DFT results

At the r2SCAN level, LuOsPd [No. 74] shows a volume of the conventional unit cell of 211.8 Å³ and a number of atoms in the cell of 12.